Formula & Method & Pressure coefficient of the highest-frequency mode [cm-1/GPa] & Mode gamma of the highest-energy phonon & Lowest Grüneisen parameter among modes from 50 cm-1 upward & Bulk modulus B [GPa] \\
\hline
Chevrel-phase LaMo$_{6}$S$_{8}$ & DFT (r2SCAN) & 4.4 & 0.85 & 0.32 & 84 \\